Simulation summary

According to r2SCANh, arsenopyrite-type FeSbS has a total magnetic moment per formula unit of 0.00 μB. According to r2SCAN meta-GGA, Cu3Zn3(AsO4)4 (P2_1/c) has a total spin moment per formula unit of 0.00 μB. According to r2SCAN meta-GGA, MoFe2Rh5 (I4/mmm) has a total spin moment of 0.00 μB/formula unit. According to r2SCAN meta-GGA, NaTi3TeS4 (P2_1/m) has a total spin moment of 1.00 μB/formula unit.